First-principles data

We ran r2SCAN on a (1 0 1) slab of TlGe$_2$Te$_3$ (space group Imm2, no. 44) and found that its surface energy γ is 0.1 J/m2.
We ran r2SCAN on a (1 1 0) slab of Ca$_3$Pt$_2$Si$_2$ (space group Pbcm, no. 57) and found that its surface energy γ is 1.0 J/m2.